First-principles data

Q: What does r2SCAN give for TaNbAs2O10 (space group P4mm) (remark: doubtful: it includes the strain energy of another functional's geometry)?
A: The enthalpy of formation is -2.13 eV atom⁻¹.

Q: What does PBE give for monoclinic Cs2CN2 (space group C2/m, #12)?
A: The enthalpy of formation is -0.42 eV atom⁻¹.